First-principles data

At the HSE06+BSE level, Sn6SiO8 (space group F-43m) shows a binding energy of the lowest direct exciton of 0.390 eV.
According to G0W0+BSE, Ba₂AlTaO₆ (space group Fm3̄m, no. 225) has a binding energy of the lowest direct exciton of 0.964 eV and a refractive index at 589 nm with excitons of 2.104.
At the G0W0+BSE level, GeCl₂F₂ (space group Fdd2, no. 43) shows a binding energy of the lowest direct exciton of 2.636 eV, an energy of the lowest bright exciton of 6.748 eV and a refractive index at 589 nm with excitons of 1.527.
According to HSE06+BSE, C₁₁H₂₀N₂O₃ (space group P1, no. 1) (pressurized to 2 GPa) has a binding energy of the lowest direct exciton of 3.136 eV, an energy of the lowest bright exciton of 5.086 eV and a refractive index at 589 nm with excitons of 1.737.
In experiments on CO2 (solid, Pa-3) at ambient pressure, the refractive index is 1.41 (at 589 nm). At the G0W0+BSE level, CO₂ (space group P4₂/mnm, no. 136) (pressurized to 2 GPa) shows a binding energy of the lowest direct exciton of 4.507 eV and a refractive index at 589 nm with excitons of 1.536.
According to HSE06+BSE, HfZr₂O₆ (space group Cm, no. 8) has a binding energy of the lowest direct exciton of 0.848 eV and a refractive index at 589 nm with excitons of 2.082.
At the HSE06+BSE level, BaGeAs₂O₈ (space group C2/m, no. 12) (+1.6% equibiaxial strain in (001), other strain components zero) shows a binding energy of the lowest direct exciton of 0.764 eV, an energy of the lowest bright exciton of 4.137 eV, a reflectance at 589 nm of 9.374 % and a refractive index at 589 nm of 1.883.
According to HSE06+BSE, CsCdBiBr₆ (space group P312, no. 149) has a binding energy of the lowest direct exciton of 1.093 eV, an energy of the lowest bright exciton of 3.401 eV and a refractive index at 589 nm with excitons of 2.175.